Fm-3m TiN(100) on I-43m Ca4Al6O13(100); r2SCAN+rVV10; d_min (film–substrate): 1.91 Å; interfacial dipole shift: 1.08 eV
Na (100)/Ge (110) stack, lattice match 4; r2SCAN+rVV10; d_min (film–substrate): 2.86 Å; interfacial dipole shift: -2.23 eV
Bi2Ru2O7 (111)/hexagonal Si3N4 (0001) stack; r2SCAN+rVV10; d_min (film–substrate): 1.65 Å; interfacial dipole shift: -0.68 eV
I41/amd Sn(110) on P63mc AlN(0001)A, fit 2; r2SCAN+rVV10; d_min (film–substrate): 2.17 Å; interfacial dipole shift: 1.98 eV
Fd-3m TiW(110) [bcc (110)] on F-43m CdTe(110); r2SCAN+rVV10; d_min (film–substrate): 2.75 Å; interfacial dipole shift: 0.71 eV
P63/mcm Ti5Si3(10-10) on P63/mmc AgCoO2(0001); r2SCAN+rVV10; d_min (film–substrate): 2.60 Å; interfacial dipole shift: -0.20 eV
Co2MnGe (100)/CaS (100) stack; r2SCAN+rVV10; d_min (film–substrate): 2.52 Å; interfacial dipole shift: 1.04 eV
Ag (100)/CaHI (001) stack; r2SCAN+rVV10; d_min (film–substrate): 3.12 Å; interfacial dipole shift: 0.780 eV
LaSb (100)/ScVO4 (110) stack; r2SCAN+rVV10; d_min (film–substrate): 2.44 Å; interfacial dipole shift: -1.46 eV
Fd-3m ZrW2(110) on F-43m AlP(110); r2SCAN+rVV10; d_min (film–substrate): 2.39 Å; interfacial dipole shift: -0.395 eV
PtSe2 (0001)/SrTa2O6 (101) stack; r2SCAN+rVV10; d_min (film–substrate): 2.94 Å; interfacial dipole shift: 0.57 eV
cubic C (110)/Ge4As2Te7 (0001) stack; r2SCAN+rVV10; d_min (film–substrate): 2.11 Å
BaSnF6 (01-12)/CaPtO3 (010) stack; r2SCAN+rVV10; d_min (film–substrate): 2.16 Å; interfacial dipole shift: 4.27 eV
Ta2GaC (0001)/CaCN2 (01-12) stack; r2SCAN+rVV10; d_min (film–substrate): 2.18 Å; interfacial dipole shift: 2.65 eV
PtSi (101)/AlGaAs2 (112) [zincblende (110)] stack; r2SCAN+rVV10; d_min (film–substrate): 2.39 Å; interfacial dipole shift: 0.218 eV
Ru2Si (010)/ZrCoBi (110) stack; r2SCAN+rVV10; d_min (film–substrate): 2.41 Å; interfacial dipole shift: 1.23 eV